First-principles data

Compound; Symmetry; System; Functional; Ec(k ≈ (0.07, 0, 1)) − E_VBM [eV]
ZnSiAsP; I4̄2d; randomly substituted solid solution; HSE06; 1.99